r2SCAN+rVV10 gives rhombohedral In5Br4Cl (space group R-3m, rhombohedral) a distance to the next valence band of 0.56 eV.
r2SCAN+rVV10 predicts that orthorhombic SrPb2Se3 (space group Immm, orthorhombic) has a distance to the next valence band of 0.64 eV.
DFT-r2SCAN predicts that orthorhombic AcSbO2Se (space group Cmcm, orthorhombic) has a distance to the next valence band of 0.00 eV.
r2SCAN+rVV10 predicts that triclinic C9H14N4O (space group P-1, triclinic) has a distance to the next valence band of 0.01 eV.
DFT-r2SCAN predicts that Ba3SrY2Sb2O12 (space group R3) has a distance to the next valence band of 0.00 eV.
r2SCAN+rVV10 gives monoclinic RbThSe2Cl (space group P21/m, monoclinic) a distance to the next valence band of 0.00 eV.
r2SCAN+rVV10 gives orthorhombic K3ScP2 (space group Ibam, orthorhombic) a distance to the next valence band of 0.43 eV.
r2SCAN+rVV10 gives tetragonal BiSbOS2 (space group P4/nmm, tetragonal) a distance to the next valence band of 0.00 eV.
DFT-r2SCAN gives NaAlSe2 (space group C2/c) a distance to the next valence band of 0.00 eV.
DFT-r2SCAN predicts that Na2MgSi5O12 pyroxene has a distance to the next valence band of 0.00 eV.
DFT-r2SCAN gives rhombohedral Cs2Ca(TeO3)2 (space group R-3m, rhombohedral) a distance to the next valence band of 0.01 eV.
DFT-r2SCAN gives orthorhombic Zn2SnGeN4 (space group Pmn21, orthorhombic) a distance to the next valence band of 0.11 eV.
DFT-r2SCAN gives hexagonal LuCuO2 (space group P63/mmc, hexagonal) a distance to the next valence band of 0.00 eV.
DFT-r2SCAN gives hexagonal Ra2(NO3)(OH)3 (space group P-62m, hexagonal) a distance to the next valence band of 0.44 eV.
DFT-r2SCAN gives monoclinic SrCuGaF6 (space group C2, monoclinic) a distance to the next valence band of 0.33 eV.
r2SCAN+rVV10 predicts that C26H36N4O6 (space group P-1) has a distance to the next valence band of 0.01 eV.